Calculated properties

Crystal; Symmetry; Functional; Result
InGa2Sb3; P6_3mc, #186; PBE; unit cell volume (12 atoms) 386.2 Å³
Pt8NiPd; P4/m, #83; EAM (force field); volume of the unit cell (10 atoms) 145.3 Å³
UIr2; P6_3/mmc, #194; r2SCAN; "cell volume V (Z = 4) 214.7 Å³; volume per atom 17.89 Å³"
Gd4Ir3; I-43d, #220; PBE; "conventional cell volume 649.9 Å³; number of atoms in the cell 28"
ordered PbZr0.5Ti0.5O3; Pmm2, #25; r2SCAN; volume of the conventional unit cell (10 atoms) 138.2 Å³
TiMoSSe3; P3m1, #156; PBE+D3(BJ); "volume of the conventional unit cell 117.6 Å³; number of formula units Z 1; volume per atom 19.60 Å³"
Sr2HI2; P-4m2, #115; rev-vdW-DF2; unit cell volume (5 atoms) 151.9 Å³
Li2PdGa; F-43m, #216; PBEsol; "cell volume 217.1 Å³; number of formula units Z 4"